Simulation summary

[r2SCAN+rVV10] MnCu2Te2 (P-3m1, trigonal): total magnetic moment = 0.00 μB per formula unit
[r2SCAN+U+rVV10] Cs3TlCr2Br9 (P-3m1): total magnetic moment = 0.00 μB per formula unit
[r2SCAN meta-GGA] Sn2Ti6N (P-3m1, trigonal) (remark: the magnetic order is undecided): total magnetic moment = 0.00 μB per formula unit
[r2SCAN+U] ganomalite (MnPb9Ca5Si9O33): total magnetic moment = 5.00 μB per formula unit
[PBEsol+U] Cu2Ag2O3 (I4_1/amd, tetragonal) (remark: doubtful; other calculations of this phase find no net moment): total magnetic moment = 2.00 μB per formula unit
[r2SCAN meta-GGA] PbAuSm (P6_3mc, hexagonal) (remark: 4f moments left out): total magnetic moment = 0.00 μB per formula unit
[BLYP] FeAg2GeSe4 (Pmn2_1, orthorhombic) (remark: not the ground state): total magnetic moment = 3.97 μB per formula unit
[DFT (PBE)] Tl2HfCl6 (I4/m): total magnetic moment = 0.00 μB per formula unit
[DFT-LDA] AgSnSb3Te3 (R3m): total magnetic moment = 0.00 μB per formula unit
[DFT (PBE)] CsCl-type FeTi: total magnetic moment = 0.00 μB per formula unit
[r2SCAN meta-GGA] La3ScNi4 (Pm): total magnetic moment = 0.00 μB per formula unit
[r2SCAN+rVV10] Co4Mn (I4/m, tetragonal) (remark: another spin order may be lower): total magnetic moment = 10.66 μB per formula unit